TM run on Cs4Au2AsP in Amm2, orthorhombic finished: unit cell volume = 543.7 Å³, number of formula units Z = 2
DFT (r2SCAN) run on TaPt10Cu4 in I4/m finished: volume of the unit cell (Z = 2) = 434.1 Å³